Computed values

- C₁₄H₁₀N₄O₆S [#2]: r2SCAN+rVV10 nearest neighbours (C–H) 1.08 Å, nearest neighbours (O–N) 1.23 Å, nearest neighbours (C–N) 1.34 Å, nearest neighbours (C–C) 1.36 Å, nearest neighbours (C–S) 1.72 Å
- Sc₂ZrGa₄ [#71]: r²SCAN nearest neighbours (Ga–Ga) 2.35 Å, nearest neighbours (Sc–Ga) 2.84 Å, nearest neighbours (Zr–Ga) 2.99 Å
- RaSrAmSbO6 [P-1]: r²SCAN nearest neighbours (Sb–O) 2.00 Å, nearest neighbours (Am–O) 2.30 Å, nearest neighbours (Sr–O) 2.63 Å, nearest neighbours (Ra–O) 2.83 Å
- Ti2AuZn [P4/mmm]: r²SCAN nearest neighbours (Ti–Au) 2.83 Å, nearest neighbours (Ti–Zn) 2.83 Å
- Ca₅Ir₂ [#15]: r²SCAN nearest neighbours (Ca–Ir) 2.84 Å
- MnBr3 [P-1]: r2SCAN+U+rVV10 nearest neighbours (Mn–Br) 2.44 Å
- KAgRhF₆ [#149]: r²SCAN nearest neighbours (Rh–F) 1.93 Å, nearest neighbours (Ag–F) 2.40 Å, nearest neighbours (K–F) 2.66 Å
- KYbMo₂O₈ [#60]: r²SCAN nearest neighbours (Mo–O) 1.72 Å, nearest neighbours (Yb–O) 2.26 Å, nearest neighbours (K–O) 2.70 Å
- NpHCl₅ [#15]: r2SCAN+rVV10 nearest neighbours (H–Cl) 1.56 Å, nearest neighbours (Np–Cl) 2.49 Å
- ScSi [Pnma]: r²SCAN nearest neighbours (Si–Si) 2.41 Å, nearest neighbours (Sc–Si) 2.77 Å
- V₃GeC [#63]: r²SCAN nearest neighbours (V–C) 2.00 Å, nearest neighbours (V–Ge) 2.53 Å
- La₂MgPt₆B [#166]: r²SCAN nearest neighbours (Pt–B) 2.11 Å, nearest neighbours (Mg–Pt) 2.63 Å, nearest neighbours (La–Pt) 3.06 Å
- AgGaCr₂O₈ [#147]: r²SCAN nearest neighbours (Cr–O) 1.58 Å, nearest neighbours (Ga–O) 1.95 Å, nearest neighbours (Ag–O) 2.52 Å
- NaEuS₂ [#166]: r²SCAN nearest neighbours (Eu–S) 2.81 Å, nearest neighbours (Na–S) 2.95 Å
- TiVGe [#129]: r²SCAN nearest neighbours (V–V) 2.53 Å, nearest neighbours (V–Ge) 2.58 Å, nearest neighbours (Ti–Ge) 2.62 Å
- C7H10N6O8S [P-1]: r2SCAN+rVV10 nearest neighbours (H–O) 0.97 Å, nearest neighbours (H–N) 1.01 Å, nearest neighbours (C–H) 1.08 Å, nearest neighbours (O–N) 1.23 Å, nearest neighbours (C–O) 1.24 Å, nearest neighbours (C–N) 1.33 Å